Within PET-MAD-S 1.6 (machine-learned potential), Hg₂OS (I4̄2d) is found to have a cell volume V of 343.0 Å³, a number of formula units Z of 4 and a volume per atom of 21.44 Å³.
Within PBEsol, Sr₂CoGe (R3m) is found to have a cell volume V (hexagonal axes) of 357.8 Å³ and a number of formula units Z of 3.
Ba₃CoO₆ (C2/m) was studied in r²SCAN, where its cell volume V (20 atoms) equals 315.9 Å³ and its volume per atom equals 15.80 Å³.
Within PBEsol, MoP (Pnma) is found to have a cell volume V of 113.4 Å³ and a number of atoms in the cell of 8.
Within PBE, Ru₃Rh (R3̄m) is found to have a cell volume V (hexagonal axes) of 166.5 Å³ and a number of atoms in the cell of 12.
Within MACE-MPA-0 (machine-learned potential), YRh₂GaPb (P4/nmm) is found to have a cell volume V (10 atoms) of 204.7 Å³.
Within r²SCAN, LaV₂Ag (Cmmm) is found to have a cell volume V (16 atoms) of 345.1 Å³.
Cu2ZnSnS4 (I-42m) was studied in r²SCAN, where its cell volume V (16 atoms) equals 317.0 Å³.
Ga₃P₂As (I4̄m2) was studied in PBEsol+D3, where its cell volume V equals 251.8 Å³, its number of formula units Z equals 2 and its volume per atom equals 20.98 Å³.
Within r²SCAN, hcp Sn (P63/mmc) is found to have a cell volume V of 53.83 Å³ and a number of atoms in the cell of 2.
half-Heusler MgPtSb was studied in r²SCAN-L, where its cell volume V (Z = 4) equals 251.8 Å³.
CsLaCdS₃ (Cmcm) was studied in r²SCAN, where its cell volume V (24 atoms) equals 754.8 Å³.
Eu₂O₂Te (I4/mmm) was studied in r²SCAN, where its cell volume V equals 211.7 Å³, its number of formula units Z equals 2 and its volume per atom equals 21.17 Å³.
LiCuO₂ (P2₁/m) was studied in r²SCAN+U, where its cell volume V (40 atoms) equals 376.0 Å³.
BaPdIn (P6̄m2) was studied in r²SCAN, where its cell volume V (Z = 1) equals 91.27 Å³.
TiVGaC (P3̄m1) was studied in r²SCAN, where its cell volume V equals 101.3 Å³ and its number of atoms in the cell equals 8.
KNi₂In₉ (P6/mmm) was studied in PBE, where its cell volume V (12 atoms) equals 300.7 Å³.
Within HSEsol, Cs₅AsS₄F₂ (Cm) is found to have a cell volume V of 1685 Å³, a number of formula units Z of 4 and a volume per atom of 35.11 Å³.
YSi₂ (R3̄m) was studied in PBE, where its cell volume V (hexagonal axes) equals 188.6 Å³, its number of atoms in the cell equals 9 and its volume per atom equals 20.95 Å³.
Within r²SCAN, Fe₂Ni₃ (I4/mmm) is found to have a cell volume V (10 atoms) of 110.3 Å³.
Ca(BF4)2 (C2/m) was studied in r²SCAN+rVV10, where its cell volume V (22 atoms) equals 237.6 Å³.
OsRu₃GeSn₃ (P1) was studied in MACE-MPA-0 (machine-learned potential), where its cell volume V (Z = 1) equals 133.4 Å³.
Ni2TiSi2O8 (P21/c) was studied in r²SCAN+U, where its cell volume V equals 280.3 Å³ and its number of formula units Z equals 2.
Within PET-OMat-S (machine-learned potential), InSb2Te (P-1) is found to have a cell volume V of 251.3 Å³ and a number of atoms in the cell of 8.